ZnSnBi2 (I-42d), +0.75% uniaxial strain along [001] | DFT (PBEsol) | lowest optical phonon at the zone centre (negative if imaginary): 25.63 cm⁻¹
wurtzite InAs, +1.6% uniaxial deformation along [0001], cell otherwise fixed | GFN1-xTB (tight binding) | lowest optical phonon at the zone centre (negative if imaginary): 20.54 cm⁻¹
TaNb5As2P4 (Imm2, orthorhombic), (001) biaxial strain, ε = -2% | DFT (PBEsol) | lowest optical phonon at the zone centre (negative if imaginary): 60.36 cm⁻¹
SrLaNi2N2 (P-4m2, tetragonal) | DFT (PBEsol) | lowest optical phonon at the zone centre (negative if imaginary): 101.7 cm⁻¹
alpha-Ti, (10-10) biaxial strain, ε = +2.4% | DFT (PBEsol) | lowest optical phonon at the zone centre (negative if imaginary): 121.4 cm⁻¹
ordered In0.75Ga0.25Se (R3m, rhombohedral), (0001) biaxial strain, ε = +3% | r2SCAN+D3(BJ) | lowest optical phonon at the zone centre (negative if imaginary): 18.89 cm⁻¹
MnRuAl (P4/nmm, tetragonal), constrained to the MnFeAl lattice | PET-OMat-S (machine-learned potential) | lowest optical phonon at the zone centre (negative if imaginary): 162.9 cm⁻¹
NaMgAsO4 (I-4, tetragonal) | DFT (PBEsol) | lowest optical phonon at the zone centre (negative if imaginary): 142.7 cm⁻¹
PbMgSSe (P-4m2, tetragonal) | DFT (PBEsol) | lowest optical phonon at the zone centre (negative if imaginary): -44.87 cm⁻¹
TeS2 (R-3m), -3% biaxial strain in the (0001) plane, other dimensions held | rVV10 | lowest optical phonon at the zone centre (negative if imaginary): 88.83 cm⁻¹
Ni3Sn4 (C2/m, monoclinic), pressurized to 15 GPa | r2SCAN meta-GGA | lowest optical phonon at the zone centre (negative if imaginary): 110.6 cm⁻¹
Rh2Ni (C2/m, monoclinic) | SevenNet-0 (machine-learned potential) | lowest optical phonon at the zone centre (negative if imaginary): 101.5 cm⁻¹
Cd2HgS2Te (Imm2, orthorhombic), (010) biaxial strain, ε = +3% | r2SCAN meta-GGA | lowest optical phonon at the zone centre (negative if imaginary): 27.36 cm⁻¹
Rb2AuH5 (I4mm, tetragonal), (001) biaxial strain, ε = +1.2% | WC | lowest optical phonon at the zone centre (negative if imaginary): 60.53 cm⁻¹
InAl2N3 (P-3m1, trigonal), +3% [1-100] uniaxial strain | r2SCAN meta-GGA | lowest optical phonon at the zone centre (negative if imaginary): 152.1 cm⁻¹ | mean lattice thermal conductivity at 300 K: 10.49 W/(m K) | lattice thermal conductivity across the c axis at 300 K: 10.85 W/(m K) | mean lattice thermal conductivity at 300 K with a single isotope of each element: 10.49 W/(m K)
CdBe4SSe4 (I-4m2, tetragonal) | DFT (PBEsol) | lowest optical phonon at the zone centre (negative if imaginary): 48.70 cm⁻¹ | mean electronic relative permittivity: 6.395 | long-wavelength refractive index (mean over directions): 2.529 | birefringence (extraordinary less ordinary index): 0.050
Nb5Ag3 (C2/m, monoclinic) | PET-OMat-S (machine-learned potential) | lowest optical phonon at the zone centre (negative if imaginary): 33.39 cm⁻¹
Cd2Al2Se5 (P-3m1, trigonal) | r2SCAN+D3(BJ) | lowest optical phonon at the zone centre (negative if imaginary): 34.83 cm⁻¹
ordered MgScMo0.5W0.5O4 (C2/m, monoclinic), -1.5% [010] uniaxial strain | PET-OMat-S (machine-learned potential) (remark: not the ground state; doubtful: it relaxed to a cell whose proportions differ from the given one's by over 8%) | lowest optical phonon at the zone centre (negative if imaginary): 120.3 cm⁻¹
La3Tl3S3TeSe2 (Cm, monoclinic), [100]–[010] shear strain: +5.4% | DFT (PBEsol) | lowest optical phonon at the zone centre (negative if imaginary): 31.50 cm⁻¹ | mean electronic relative permittivity: 8.114 | long-wavelength refractive index (mean over directions): 2.848
Ca2BiSb2 (Immm, orthorhombic), (100) biaxial strain, ε = -1.2% | r2SCAN meta-GGA | lowest optical phonon at the zone centre (negative if imaginary): 54.27 cm⁻¹
SrAg5 (P6/mmm, hexagonal) | DFT-LDA | lowest optical phonon at the zone centre (negative if imaginary): 51.41 cm⁻¹
NiZnTe (P4/nmm, tetragonal) | MACE-MPA-0 (machine-learned potential) | lowest optical phonon at the zone centre (negative if imaginary): -45.10 cm⁻¹
ordered Ge0.2Si0.8 (I-4m2, tetragonal), pressurized to 1.5 GPa | PET-OMAD-S (machine-learned potential) | lowest optical phonon at the zone centre (negative if imaginary): 78.56 cm⁻¹